Calculated properties

TiInB (space group P-6m2) was studied in r²SCAN, where its formation energy equals -0.62 eV per atom. the Na-Ir-In compound NaIrIn5 (space group P4/mmm) was studied in r²SCAN, where its formation energy equals -0.24 eV per atom. the Sr-La-Au compound SrLaAu2 (space group Fm-3m) was studied in r²SCAN, where its reflectance at 450 nm equals 21 %, its reflectance at 550 nm equals 54 %, its reflectance at 633 nm equals 68 % and its reflectance at 650 nm equals 67 %. Pnma HfSi(210) on Pm-3m LiTl(100) was studied in r2SCAN+rVV10, where its interface separation energy equals 1.41 J m⁻², its shortest distance across the interface equals 2.65 Å and its contact potential difference Φ(HfSi) − Φ(LiTl) equals 0.35 eV. Within r²SCAN, Fe3Co3Si2 (iron cobalt silicide) (space group R3m) is found to have a formation energy of -0.38 eV per atom. ordered AgTe0.5S0.5 (space group C2) was studied in r²SCAN, where its imaginary dielectric function ε_2 (interband only) at 0.5 eV equals 51, its imaginary dielectric function ε_2 (interband only) at 0.75 eV equals 16, its imaginary dielectric function ε_2 (interband only) at 1 eV equals 12, its imaginary dielectric function ε_2 (interband only) at 1.25 eV equals 16, its imaginary dielectric function ε_2 (interband only) at 1.5 eV equals 12 and its imaginary dielectric function ε_2 (interband only) at 2 eV equals 11. hexagonal YSi2(10-11)/cubic Si(110) was studied in r2SCAN+rVV10, where its shortest distance across the interface equals 2.32 Å and its interfacial dipole equals -0.901 eV. Within GGA-PBEsol, Ge5C3 (space group R3m) is found to have a wavenumber of the lowest-lying optical phonon at the Brillouin zone centre (negative if imaginary) of 43.37 cm⁻¹. Li2CaPbBr6 (lithium calcium lead bromide) (space group R3) was studied in r2SCAN+rVV10, where its electron DOS mass m_de equals 1.1 m0, its N_C (300 K) equals 2.8e+19 cm^-3, its CB1–CB2 separation equals 0.59 eV, its effective mass of holes equals 2.2 m0, its m*_DOS,h equals 5.9 m0 and its valence-band effective DOS at 300 K equals 3.6e+20 cm^-3. Zr3V3SiAs2 (space group P-62m) was studied in AM05, where its total magnetic moment per atom equals 0.36 μB/atom. Within r2SCAN+rVV10, zinc-blende GaBi is found to have a solar absorptance of an opaque sample of 54 %, a daylight transmission at 10 nm thickness of 34 % and a mean imaginary dielectric constant ε₂ due to interband transitions at wavelengths of 800 to 2500 nm of 18. MgVGe (magnesium vanadium germanide) (space group P4/nmm) (P = 4 GPa) was studied in HSE, where its computed energy band gap equals 0.00 eV. the Zr-Cu-In compound Zr6CuIn2 (space group P-62m) was studied in r²SCAN, where its bulk modulus K equals 106 GPa. Within PBEsol+SOC, the (10-10) surface of Fe-Mo compound Fe2Mo (space group P63/mmc) (4.0-Å-thick slab) is found to have a surface energy σ of 3.33 J m⁻². Y2GeP (space group Cmcm) was studied in r²SCAN, where its formation energy equals -1.42 eV per atom. Within r²SCAN, the Mg-Mn-Rh compound MgMn3Rh4 (space group Pmmm) is found to have an average net Bader charge per Mg atom of 1.59 e, an average net Bader charge per Mn atom of 0.80 e and an average net Bader charge per Rh atom of -1.00 e. LaY2CuO6 (lanthanum yttrium copper oxide) (space group Pm) was studied in DD-r2SCANH, where its computed energy band gap equals 2.68 eV. Within r2SCAN+rVV10, C14H13BrCl2N2O2PtS (space group P-1) is found to have a shortest H–C distance of 1.08 Å, a shortest N–C distance of 1.31 Å, a shortest C–O distance of 1.34 Å, a shortest O–S distance of 1.48 Å, a shortest C–Br distance of 1.91 Å and a shortest N–Pt distance of 2.06 Å. Within WC, Sr2PtGe (space group Amm2) is found to have a mean density of states in a window of roughly ±0.2 eV centred on E_F of 0.601 states/eV per atom and a Fermi-surface average of v_F of 3.576 10⁵ m/s. Ca2ThPuN4 (calcium thorium plutonium nitride) (space group P2/m) was studied in r²SCAN, where its per-atom electron population of the occupied Pu(5f) states equals 4.9, its VBM-referenced center of mass of the occupied Pu 5f partial DOS equals -1.18 eV, its per-atom electron population of the occupied N(2p) states equals 4.2 and its VBM-referenced center of mass of the occupied N 2p partial DOS equals -2.01 eV. Within r²SCAN, ScZrSi (scandium zirconium silicide) (space group P-62m) is found to have a normalized volume derivative of the magnetic moment, (V/M)(dM/dV) of 2.00 and a bulk modulus (K) of 109 GPa. Within r2SCAN+rVV10, TlCuThSe3 (thallium copper thorium selenide) (space group Cmcm) is found to have a per-atom electron population of the occupied Tl(6s) states of 1.9, a VBM-referenced center of mass of the occupied Tl 6s partial DOS of -4.44 eV, a per-atom electron population of the occupied Tl(6p) states of 0.9, a per-atom electron population of the occupied Cu(3d) states of 9.7, a VBM-referenced center of mass of the occupied Cu 3d partial DOS of -1.76 eV and a per-atom electron population of the occupied Th(6d) states of 2.4. SnMoO2 (tin molybdenum oxide) (space group P2/c) was studied in r2SCAN+U+rVV10, where its mean phonon frequency ⟨ω⟩ for Sn atoms equals 97 cm⁻¹, its mean phonon frequency ⟨ω⟩ for Mo atoms equals 215 cm⁻¹ and its mean phonon frequency ⟨ω⟩ for O atoms equals 419 cm⁻¹. the Y-Mg-Ru compound Y3MgRu (space group Fmmm) was studied in r²SCAN, where its computed energy band gap equals 0.00 eV.